First-principles data

Sc5Rh2Ga5 (Immm, no. 71)
functional: r2SCAN
Sc-3d N(EF) per eV per Sc atom: 0.97
Rh-4d N(EF) per eV per Rh atom: 0.58
Ga-4s N(EF) per eV per Ga atom: 0.025
Ga-4p N(EF) per eV per Ga atom: 0.40

(11-20) K3LaBr6 surface (R-3, no. 148), slab thickness = 4.1 Å
functional: PBEsol
surface electron affinity: 3.37 eV

SrLaB12 (P4/mmm, no. 123)
functional: r2SCAN
unscreened Drude ħω_p: 4.07 eV
smallest eigenvalue of the unscreened plasma frequency tensor: 3.59 eV
lowest plasmon excitation energy: 1.44 eV
width of the transparency window above the plasmon: 0.66 eV
solar-weighted absorptance of an optically thick sample: 59 %
visible transmittance T_vis at a film thickness of 10 nm: 69 %

Ti2Co2Sn (R-3m)
functional: r2SCAN
absorption cross section per unit volume of a small sphere in water from 400 to 700 nm: 11 μm²/μm³
absorption cross section per unit volume of a small sphere in water from 700 to 1350 nm: 3.5 μm²/μm³